At the r²SCAN level, MnFe2Ga3 [Cmmm] shows a largest spin moment within a sphere of 3.28 μB.

According to r²SCAN+U+rVV10, VBr3 [C2/c] has a largest spin moment within a sphere of 1.79 μB.